* B4 Ir2 Rh3 Sr2 (Fmmm): r2SCAN ωp 3.29 eV, r.m.s. Fermi speed 4.17 ×10⁵ m/s, ρλ 21.4 ×10⁻¹⁶ Ω m², minimum plasma frequency 3.01 eV, max. plasma freq. 3.58 eV, ρλ along the most favorable axis 19.2 ×10⁻¹⁶ Ω m²
* Fe1 Mn1 Nb1 Sn1 (F-43m): r2SCAN ωp 2.47 eV, r.m.s. Fermi speed 3.18 ×10⁵ m/s, ρλ 26.5 ×10⁻¹⁶ Ω m²
* Y2IrPt3Ge4 (P-4m2): r2SCAN ωp 4.46 eV, r.m.s. Fermi speed 5.64 ×10⁵ m/s, ρλ 14.6 ×10⁻¹⁶ Ω m², minimum plasma frequency 4.45 eV, max. plasma freq. 4.47 eV, ρλ along the most favorable axis 14.4 ×10⁻¹⁶ Ω m²
* Cu3 Rh1 Y2 (Fmmm): r2SCAN ωp 4.04 eV, r.m.s. Fermi speed 4.48 ×10⁵ m/s, ρλ 14.9 ×10⁻¹⁶ Ω m², minimum plasma frequency 3.54 eV, max. plasma freq. 4.45 eV, ρλ along the most favorable axis 12.5 ×10⁻¹⁶ Ω m²
* Al1 Ni1 Pt4 (Cmmm): r2SCAN ωp 5.52 eV, r.m.s. Fermi speed 5.81 ×10⁵ m/s, ρλ 10.6 ×10⁻¹⁶ Ω m², minimum plasma frequency 4.45 eV, max. plasma freq. 6.02 eV, ρλ along the most favorable axis 9.04 ×10⁻¹⁶ Ω m²
* Hf1 S8 Y6 (Fm-3m): r2SCAN ωp 4.12 eV, r.m.s. Fermi speed 5.51 ×10⁵ m/s, ρλ 17.8 ×10⁻¹⁶ Ω m²
* Ir1 Li5 O6 (C2/m): r2SCAN ωp 1.37 eV, r.m.s. Fermi speed 1.43 ×10⁵ m/s, ρλ 39.3 ×10⁻¹⁶ Ω m², minimum plasma frequency 1.07 eV, max. plasma freq. 1.73 eV, ρλ along the most favorable axis 27.2 ×10⁻¹⁶ Ω m²
* As1 Ni3 P1 (P21/c): r2SCAN ωp 2.64 eV, r.m.s. Fermi speed 2.96 ×10⁵ m/s, ρλ 22.7 ×10⁻¹⁶ Ω m², minimum plasma frequency 2.16 eV, max. plasma freq. 3.10 eV, ρλ along the most favorable axis 17.2 ×10⁻¹⁶ Ω m²
* Pt2 W1 Zn1 (P4/mmm): r2SCAN ωp 5.96 eV, r.m.s. Fermi speed 6.53 ×10⁵ m/s, ρλ 10.5 ×10⁻¹⁶ Ω m², minimum plasma frequency 5.18 eV, max. plasma freq. 6.31 eV, ρλ along the most favorable axis 9.42 ×10⁻¹⁶ Ω m²
* Ca2 Pd1 Pt3 (R-3m): r2SCAN ωp 4.56 eV, r.m.s. Fermi speed 4.77 ×10⁵ m/s, ρλ 12.2 ×10⁻¹⁶ Ω m², minimum plasma frequency 4.20 eV, max. plasma freq. 4.73 eV, ρλ along the most favorable axis 11.3 ×10⁻¹⁶ Ω m²
* Al6 Cu5 Pt1 (Immm): r2SCAN ωp 5.55 eV, r.m.s. Fermi speed 8.67 ×10⁵ m/s, ρλ 15.2 ×10⁻¹⁶ Ω m², minimum plasma frequency 5.01 eV, max. plasma freq. 6.05 eV, ρλ along the most favorable axis 13.6 ×10⁻¹⁶ Ω m²
* SrMgPd2Zn2 (P-3m1): r2SCAN ωp 5.64 eV, r.m.s. Fermi speed 7.93 ×10⁵ m/s, ρλ 13.0 ×10⁻¹⁶ Ω m², minimum plasma frequency 4.05 eV, max. plasma freq. 6.28 eV, ρλ along the most favorable axis 10.8 ×10⁻¹⁶ Ω m²
* Ti3Te (Pm-3m): r2SCAN ωp 2.91 eV, r.m.s. Fermi speed 2.56 ×10⁵ m/s, ρλ 15.9 ×10⁻¹⁶ Ω m²
* Cr4 Nb1 Ti1 (F-43m): r2SCAN ωp 4.52 eV, r.m.s. Fermi speed 4.37 ×10⁵ m/s, ρλ 10.9 ×10⁻¹⁶ Ω m²
* Ca1 Ga4 Pd1 (Pmma): r2SCAN ωp 4.52 eV, r.m.s. Fermi speed 6.57 ×10⁵ m/s, ρλ 17.4 ×10⁻¹⁶ Ω m², minimum plasma frequency 4.29 eV, max. plasma freq. 4.72 eV, ρλ along the most favorable axis 16.8 ×10⁻¹⁶ Ω m²
* Al1 Cu1 Zn1 (Pnma): r2SCAN ωp 7.27 eV, r.m.s. Fermi speed 10.3 ×10⁵ m/s, ρλ 10.0 ×10⁻¹⁶ Ω m², minimum plasma frequency 6.45 eV, max. plasma freq. 8.23 eV, ρλ along the most favorable axis 8.06 ×10⁻¹⁶ Ω m²
* Ni19 Y5 (R-3m): r2SCAN ωp 2.89 eV, r.m.s. Fermi speed 2.53 ×10⁵ m/s, ρλ 16.3 ×10⁻¹⁶ Ω m², minimum plasma frequency 2.35 eV, max. plasma freq. 3.13 eV, ρλ along the most favorable axis 14.4 ×10⁻¹⁶ Ω m²
* Au1 Rh3 Y4 (P4/mmm): r2SCAN ωp 5.34 eV, r.m.s. Fermi speed 6.09 ×10⁵ m/s, ρλ 12.0 ×10⁻¹⁶ Ω m², minimum plasma frequency 4.88 eV, max. plasma freq. 5.56 eV, ρλ along the most favorable axis 11.7 ×10⁻¹⁶ Ω m²
* Au1 C2 Nb4 Zn1 (P-6m2): r2SCAN ωp 3.75 eV, r.m.s. Fermi speed 3.90 ×10⁵ m/s, ρλ 14.7 ×10⁻¹⁶ Ω m², minimum plasma frequency 3.33 eV, max. plasma freq. 3.94 eV, ρλ along the most favorable axis 13.2 ×10⁻¹⁶ Ω m²
* Co1 Fe2 Pt5 (Pbam): r2SCAN ωp 4.63 eV, r.m.s. Fermi speed 5.00 ×10⁵ m/s, ρλ 13.6 ×10⁻¹⁶ Ω m², minimum plasma frequency 4.43 eV, max. plasma freq. 4.79 eV, ρλ along the most favorable axis 11.7 ×10⁻¹⁶ Ω m²
* Co1 Pt2 (I4/mmm): r2SCAN ωp 6.99 eV, r.m.s. Fermi speed 6.50 ×10⁵ m/s, ρλ 7.44 ×10⁻¹⁶ Ω m², minimum plasma frequency 5.42 eV, max. plasma freq. 7.66 eV, ρλ along the most favorable axis 6.03 ×10⁻¹⁶ Ω m²
* Al1 Au2 Sr1 Zn1 (I-4m2): r2SCAN ωp 5.79 eV, r.m.s. Fermi speed 7.59 ×10⁵ m/s, ρλ 12.1 ×10⁻¹⁶ Ω m², minimum plasma frequency 4.14 eV, max. plasma freq. 6.46 eV, ρλ along the most favorable axis 9.50 ×10⁻¹⁶ Ω m²
* Ba2LaPt (P4/nmm): r2SCAN ωp 1.61 eV, r.m.s. Fermi speed 2.91 ×10⁵ m/s, ρλ 61.4 ×10⁻¹⁶ Ω m², minimum plasma frequency 0.56 eV, max. plasma freq. 1.93 eV, ρλ along the most favorable axis 43.6 ×10⁻¹⁶ Ω m²
* Ni1 Pd6 Ta2 (Fmmm): r2SCAN ωp 3.03 eV, r.m.s. Fermi speed 2.74 ×10⁵ m/s, ρλ 16.3 ×10⁻¹⁶ Ω m², minimum plasma frequency 2.51 eV, max. plasma freq. 3.44 eV, ρλ along the most favorable axis 12.6 ×10⁻¹⁶ Ω m²